Simulation summary

When Ag₅S₆Sr₂Y in C2/m, no. 12 is calculated with AMSET (on r²SCAN's bands), the mobility of electrons in the photodiode is 32.3 cm²/(V s) and the mobility of holes in the photodiode is 8.4 cm²/(V s).

When Ge₂O₅Sr in Pbam, no. 55 is calculated with AMSET (on r²SCAN's bands), the mobility of electrons in the photodiode is 215.5 cm²/(V s) and the mobility of holes in the photodiode is 7.0 cm²/(V s).